Simulation summary

According to r2SCAN+rVV10, orthorhombic La₃SiSb (space group No. 65) (remark: metallic, and in good metals electrons carry most of the heat) has a bulk/shear modulus ratio of 1.84, a longitudinal wave velocity of 4.01 km/s, a vt of 2.25 km/s, an average sound velocity of 2.51 km/s, a Debye temperature θD of 238 K and a minimum lattice thermal conductivity κ_min of 0.48 W/m·K.
At the r2SCAN level, sternbergite (AgFe₂S₃) shows a bulk/shear modulus ratio of 3.01, a longitudinal wave velocity of 3.65 km/s, a vt of 1.75 km/s, an average sound velocity of 1.97 km/s, a Debye temperature θD of 214 K and a minimum lattice thermal conductivity κ_min of 0.53 W/m·K.
At the r2SCAN level, CaSe2O5 (space group Pbca) shows a bulk/shear modulus ratio of 1.34, a longitudinal wave velocity of 4.19 km/s, a vt of 2.56 km/s, an average sound velocity of 2.83 km/s, a Debye temperature θD of 341 K and a minimum lattice thermal conductivity κ_min of 0.85 W/m·K.
According to r2SCAN+rVV10, Ba2Ni2Ga (space group R-3m) (remark: metallic, and in good metals electrons carry most of the heat) has a bulk/shear modulus ratio of 2.93, a longitudinal wave velocity of 2.75 km/s, a vt of 1.33 km/s, an average sound velocity of 1.50 km/s, a Debye temperature θD of 147 K and a minimum lattice thermal conductivity κ_min of 0.33 W/m·K.
At the r2SCAN+rVV10 level, monoclinic CsRbSnTeS₂ (space group No. 12) shows a bulk/shear modulus ratio of 2.25, a longitudinal wave velocity of 2.47 km/s, a vt of 1.31 km/s, an average sound velocity of 1.46 km/s, a Debye temperature θD of 130 K and a minimum lattice thermal conductivity κ_min of 0.25 W/m·K.
At the r2SCAN level, cubic Sc₆In₂BO (space group No. 225) (remark: metallic, and in good metals electrons carry most of the heat) shows a bulk/shear modulus ratio of 1.26, a longitudinal wave velocity of 6.48 km/s, a vt of 4.02 km/s, an average sound velocity of 4.43 km/s, a Debye temperature θD of 496 K and a minimum lattice thermal conductivity κ_min of 1.1 W/m·K.
According to r2SCAN+rVV10, Y3AsTe3 (space group P63/m) has a bulk/shear modulus ratio of 1.68, a longitudinal wave velocity of 3.62 km/s, a vt of 2.09 km/s, an average sound velocity of 2.32 km/s, a Debye temperature θD of 208 K and a minimum lattice thermal conductivity κ_min of 0.39 W/m·K.
According to r2SCAN, ZnGeO₃ ilmenite has a bulk/shear modulus ratio of 3.12, a longitudinal wave velocity of 6.67 km/s, a vt of 3.16 km/s, an average sound velocity of 3.56 km/s, a Debye temperature θD of 494 K and a minimum lattice thermal conductivity κ_min of 1.6 W/m·K.
According to r2SCAN+U, Fe2P2O7 (space group P21/c) has a bulk/shear modulus ratio of 1.95, a longitudinal wave velocity of 6.70 km/s, a vt of 3.70 km/s, an average sound velocity of 4.12 km/s, a Debye temperature θD of 550 K and a minimum lattice thermal conductivity κ_min of 1.6 W/m·K.
According to r2SCAN, monoclinic TiPt₂Cu₂ intermetallic (space group No. 12) (remark: metallic, and in good metals electrons carry most of the heat) has a bulk/shear modulus ratio of 2.91, a longitudinal wave velocity of 4.71 km/s, a vt of 2.29 km/s, an average sound velocity of 2.57 km/s, a Debye temperature θD of 319 K and a minimum lattice thermal conductivity κ_min of 0.90 W/m·K.
At the r2SCAN level, orthorhombic yttrium manganese silicide YMn₄Si₂ (space group No. 65) (remark: metallic, and in good metals electrons carry most of the heat) shows a bulk/shear modulus ratio of 1.20, a longitudinal wave velocity of 6.05 km/s, a vt of 3.80 km/s, an average sound velocity of 4.18 km/s, a Debye temperature θD of 499 K and a minimum lattice thermal conductivity κ_min of 1.2 W/m·K.
At the r2SCAN level, hexagonal ErNiAl intermetallic (space group No. 189) (remark: metallic, and in good metals electrons carry most of the heat) shows a bulk/shear modulus ratio of 2.80, a longitudinal wave velocity of 4.39 km/s, a vt of 2.16 km/s, an average sound velocity of 2.43 km/s, a Debye temperature θD of 278 K and a minimum lattice thermal conductivity κ_min of 0.72 W/m·K.
According to r2SCAN, orthorhombic RhCu₅Zn₆ intermetallic (space group No. 65) (remark: metallic, and in good metals electrons carry most of the heat) has a bulk/shear modulus ratio of 3.17, a longitudinal wave velocity of 4.75 km/s, a vt of 2.24 km/s, an average sound velocity of 2.52 km/s, a Debye temperature θD of 322 K and a minimum lattice thermal conductivity κ_min of 0.95 W/m·K.
According to r2SCAN, Ag4Zn (space group I4/m) (remark: metallic, and in good metals electrons carry most of the heat) has a bulk/shear modulus ratio of 4.35, a longitudinal wave velocity of 3.71 km/s, a vt of 1.56 km/s, an average sound velocity of 1.76 km/s, a Debye temperature θD of 205 K and a minimum lattice thermal conductivity κ_min of 0.58 W/m·K.
At the r2SCAN level, monoclinic Sc₂Fe₂GeSiC (space group No. 8) (remark: metallic, and in good metals electrons carry most of the heat) shows a bulk/shear modulus ratio of 1.71, a longitudinal wave velocity of 6.56 km/s, a vt of 3.76 km/s, an average sound velocity of 4.18 km/s, a Debye temperature θD of 511 K and a minimum lattice thermal conductivity κ_min of 1.3 W/m·K.
According to r2SCAN, Ba7Bi(BO3)6 (space group R-3) has a bulk/shear modulus ratio of 2.23, a longitudinal wave velocity of 4.40 km/s, a vt of 2.33 km/s, an average sound velocity of 2.60 km/s, a Debye temperature θD of 312 K and a minimum lattice thermal conductivity κ_min of 0.82 W/m·K.